{"formula": "Mg2SiO4", "sg": "Fd-3m", "case": "-3% uniaxial strain along [111]", "xc": "r²SCAN", "lowest zone-center optical phonon frequency (negative if imaginary) [1/cm]": 215.2, "κl,avg (300 K) [W/(m K)]": 39.47, "in-plane (⊥ c) lattice thermal conductivity at 300 K [W/(m K)]": 38.76, "c-axis phonon thermal conductivity κph at T = 300 K [W/(m K)]": 40.89, "isotropic average of the lattice thermal conductivity tensor at 300 K in the absence of isotopic disorder [W/(m K)]": 40.93, "experiment": "unstrained Mg2SiO4 (Pnma): thermal conductivity 0.034 W/(cm K) (ceramic, 298 K, sintered, bulk density 2.8 g/cm3); unstrained Mg2SiO4 (forsterite, Pnma): thermal conductivity 5.12 W/(m K), thermal conductivity 3.3 W/(m K) (ceramic)"}
{"formula": "YAu2Si2", "sg": "I4/mmm, tetragonal", "xc": "GAM", "lowest zone-center optical phonon frequency (negative if imaginary) [1/cm]": 76.63}
{"formula": "TiTeHI", "sg": "R3m", "xc": "PET-OMat-S+D3(BJ) (machine-learned potential)", "lowest zone-center optical phonon frequency (negative if imaginary) [1/cm]": 94.64}
{"formula": "IrSbP", "sg": "P2_1/c, monoclinic", "case": "biaxial ε∥ = +1.5%, (001) plane", "xc": "r²SCAN", "lowest zone-center optical phonon frequency (negative if imaginary) [1/cm]": 99.91}
{"formula": "tetragonal CHN", "sg": "I4mm", "case": "at 1.5 GPa", "xc": "r²SCAN+D3(BJ)", "lowest zone-center optical phonon frequency (negative if imaginary) [1/cm]": 256.0}
{"formula": "EuOCl (europium(III) oxychloride)", "sg": "R-3m, rhombohedral", "xc": "r²SCAN", "lowest zone-center optical phonon frequency (negative if imaginary) [1/cm]": 82.05}
{"formula": "rhombohedral double perovskite Ba2BiTaO6", "case": "20 GPa", "xc": "r²SCAN", "lowest zone-center optical phonon frequency (negative if imaginary) [1/cm]": 55.83, "ε∞ (isotropic average)": 5.246, "n_avg (long-wavelength limit, mean over directions)": 2.290, "linear birefringence (e-ray index minus o-ray index)": -0.026}
{"formula": "CsCd4P3", "sg": "P4/mmm, tetragonal", "xc": "GGA-PBEsol", "lowest zone-center optical phonon frequency (negative if imaginary) [1/cm]": 38.95}